{"formula": "FeMgCaNaSi4O12", "sg": "C2", "xc": "r²SCAN+U", "volume of the unit cell [Å³]": 434.8, "number of atoms in the cell": 40}
{"formula": "SnGe2Pb2", "sg": "Imm2", "xc": "DFT-r2SCAN", "unit cell volume (Z = 4) [Å³]": 650.2}
{"formula": "VPtB5P6O26", "sg": "P2", "xc": "DFT-r2SCAN", "unit cell volume (39 atoms) [Å³]": 455.1, "volume per atom [Å³]": 11.67}
{"formula": "Ba-Y compound Ba3Y", "sg": "P4/mmm", "xc": "DFT-PBEsol", "volume of the conventional unit cell (4 atoms) [Å³]": 196.2}